Computed values

According to PBE+D3(BJ), WSSe [R3m] has a volume of the unit cell (hexagonal axes) of 167.2 Å³ and a number of atoms in the cell of 9.

At the DFT-PBEsol level, fluorite-type PtAl2 shows a volume of the unit cell of 207.1 Å³ and a number of atoms in the cell of 12.

According to MACE-MPA-0 (machine-learned potential), Ti2W3 [C2/m] has a volume of the unit cell of 160.5 Å³ and a number of formula units Z of 2.

According to MACE-MPA-0 (machine-learned potential), ordered MoIn0.5Ga0.5O4 [C2] has a volume of the unit cell of 285.3 Å³ and a number of atoms in the cell of 24.

According to r²SCAN+rVV10, CaAuAs [P6_3/mmc] has a volume of the unit cell (6 atoms) of 131.9 Å³.

According to PET-MAD-S 1.6 (machine-learned potential), ScVSiGe [Pmc2_1] has a volume of the unit cell of 126.9 Å³, a number of formula units Z of 2 and a volume per atom of 15.87 Å³.

According to DFT-r2SCAN, cubic Laves phase YRh2 has a volume of the unit cell (24 atoms) of 421.7 Å³ and a volume per atom of 17.57 Å³.

According to DFT-PBEsol, K2NaNb3O9 [P3m1] has a volume of the unit cell (Z = 1) of 190.6 Å³.

At the DFT-PBE level, Ca3NAs [Pnma] shows a volume of the unit cell (Z = 4) of 434.6 Å³ and a volume per atom of 21.73 Å³.

At the HSEsol level, BaCu2O2 [I4_1/amd] shows a volume of the unit cell of 320.0 Å³ and a number of atoms in the cell of 20.

According to PET-MAD-S 1.6 (machine-learned potential), 2H delafossite CuAlO2 has a volume of the unit cell of 79.40 Å³ and a number of formula units Z of 2.

According to DFT-PBE, TlInPAs [Pmm2] has a volume of the unit cell of 116.6 Å³, a number of formula units Z of 1 and a volume per atom of 29.14 Å³.

According to DFT-PBE, AlSiO2(PO4) [I222] has a volume of the unit cell (36 atoms) of 701.3 Å³.

At the PET-MAD-S 1.6+D3(BJ) (machine-learned potential) level, Ga4Se3S [P-6m2] shows a volume of the unit cell of 377.0 Å³ and a number of formula units Z of 2.

At the DFT-r2SCAN level, MnRuGa2 [P4/mmm] shows a volume of the unit cell (4 atoms) of 54.60 Å³.

At the DFT-r2SCAN level, Ni2Pd13 [P-1] shows a volume of the unit cell of 217.9 Å³ and a number of formula units Z of 1.

At the MACE-MPA-0 (machine-learned potential) level, Be3ZnO4 [I-42m] shows a volume of the unit cell of 130.8 Å³ and a number of formula units Z of 2.

According to DFT-r2SCAN, Ga5N3O3 [Pmm2] has a volume of the unit cell of 135.5 Å³, a number of formula units Z of 1 and a volume per atom of 12.32 Å³.

At the DFT-HSE06 level, GdGaO3 [R-3c] shows a volume of the unit cell (hexagonal axes, Z = 6) of 334.5 Å³ and a volume per atom of 11.15 Å³.

According to rev-vdW-DF2, brucite MgH2O2 [P-3m1] has a volume of the unit cell of 40.89 Å³ and a number of atoms in the cell of 5.

At the DFT-PBEsol level, cubic perovskite RbGeI3 shows a volume of the unit cell (Z = 1) of 195.8 Å³ and a volume per atom of 39.17 Å³.

At the DFT-r2SCAN level, Ba2NiO4 [I4/mmm] shows a volume of the unit cell (Z = 2) of 202.9 Å³.

According to DFT-PBEsol, NbTa3Si4 [Pmmm] has a volume of the unit cell of 123.4 Å³, a number of atoms in the cell of 8 and a volume per atom of 15.43 Å³.

According to DFT-r2SCAN, Os2SbAsTe2 [P-1] has a volume of the unit cell of 257.0 Å³ and a number of atoms in the cell of 12.

At the optB88-vdW level, Ir4Cu3 [R3] shows a volume of the unit cell (hexagonal axes, 21 atoms) of 285.7 Å³.

At the r²SCAN+rVV10 level, wolframite InTaO4 shows a volume of the unit cell (Z = 2) of 143.9 Å³ and a volume per atom of 11.99 Å³.

At the SevenNet-l3i5 (machine-learned potential) level, In2GaAlAs4 [R3m] shows a volume of the unit cell (hexagonal axes) of 639.6 Å³ and a number of formula units Z of 3.

At the DFT-PBEsol level, ordered Ag3AuTe1.5Se0.5 [R3] shows a volume of the unit cell (hexagonal axes, 36 atoms) of 845.1 Å³.

According to DFT-HSE06, Y3AlO6 [Pnma] has a volume of the unit cell (Z = 4) of 568.8 Å³.

According to rSCAN, HfRhBi [F-43m] has a volume of the unit cell (Z = 4) of 260.4 Å³ and a volume per atom of 21.70 Å³.

According to MEAM (force field), LiMg7 [P-6m2] has a volume of the unit cell of 181.0 Å³ and a number of atoms in the cell of 8.

According to r²SCANh, PdIn7V7O28(SO4) [P1] has a volume of the unit cell (Z = 1) of 642.7 Å³.